{"formula": "cubic intermetallic Li2Mg", "sg": "Fd-3m", "xc": "MACE-MPA-0 (machine-learned potential)", "unit-cell volume (Z = 8) [Å³]": 477.1}
{"formula": "rhombohedral intermetallic Ti3Mg2", "sg": "R-3m", "xc": "MACE-MPA-0 (machine-learned potential)", "cell volume V (hexagonal axes) [Å³]": 284.4, "number of formula units Z": 3}
{"formula": "tetragonal intermetallic Au2AgAl", "sg": "P4/mmm", "xc": "r²SCAN", "unit cell volume (4 atoms) [Å³]": 66.73, "volume per atom [Å³]": 16.68}
{"formula": "hexagonal Ni2Si3 (nickel silicide)", "sg": "P6_3/mmc", "xc": "r²SCAN", "unit cell volume (Z = 2) [Å³]": 128.2, "volume per atom [Å³]": 12.82}
{"formula": "NaTaTe2", "sg": "P63/mmc", "xc": "r²SCAN", "cell volume V (8 atoms) [Å³]": 202.4}
{"formula": "rhombohedral Mg3BeS4 (magnesium beryllium sulfide)", "sg": "R-3m", "xc": "r²SCAN+D4", "cell volume (hexagonal axes) [Å³]": 386.4, "number of atoms in the cell": 24, "volume per atom [Å³]": 16.10}
{"formula": "tetragonal Cu2As (copper arsenide)", "sg": "P4/nmm", "xc": "r²SCAN+rVV10", "cell volume (6 atoms) [Å³]": 82.84}
{"formula": "orthorhombic LiZn2GaO4 (lithium zinc gallium oxide)", "sg": "Pmn2_1", "xc": "r²SCAN", "unit-cell volume [Å³]": 181.1, "number of atoms in the cell": 16, "volume per atom [Å³]": 11.32}
{"formula": "WC-type niobium nitride", "xc": "optB88-vdW", "unit cell volume (2 atoms) [Å³]": 22.18, "volume per atom [Å³]": 11.09}
{"formula": "orthorhombic Cd4Mg2S5Se", "sg": "Pmm2", "xc": "GGA-PBEsol", "unit cell volume [Å³]": 233.5, "number of atoms in the cell": 12, "volume per atom [Å³]": 19.46}
{"formula": "TiCo", "sg": "R-3m", "xc": "PET-OMat-S (machine-learned potential)", "unit-cell volume (hexagonal axes, Z = 9) [Å³]": 237.6}
{"formula": "orthorhombic PbLaLuS4 (lead lanthanum lutetium sulfide)", "sg": "Pnma", "xc": "GGA-PBEsol", "unit cell volume [Å³]": 668.9, "number of atoms in the cell": 28, "volume per atom [Å³]": 23.89}